Within r²SCAN+rVV10, Li2BaBi2 [I4/mmm] is found to have a magnetic moment of 0.00 μB per formula unit.
Within r²SCAN+rVV10, orthorhombic AsAu [P2$_{1}$2$_{1}$2$_{1}$] is found to have a magnetic moment of 0.00 μB per formula unit.
Within r2SCAN, orthorhombic Ge$_{2}$ScY [Amm2] is found to have a total magnetic moment per formula unit of 0.00 μB.
rhombohedral MgNb$_{2}$S$_{6}$Ti [R-3] was studied in r2SCAN, where its total magnetic moment equals 0.00 μB per formula unit.
Within PBE, Mn2BiCl [P3m1] is found to have a total spin moment of 0.00 μB/formula unit.
Within HSE12s, Co3Ni5 [P4/mmm] (remark: another spin order may be lower) is found to have a total magnetic moment of 10.44 μB per formula unit.
Within r2SCAN, rhombohedral B$_{2}$Mg$_{3}$Ni$_{6}$Si [R-3m] is found to have a net moment per formula unit of 0.00 μB.
Within HSE06, CoRh [Pnma] (remark: another spin order may be lower) is found to have a net magnetic moment of 3.38 μB/formula unit.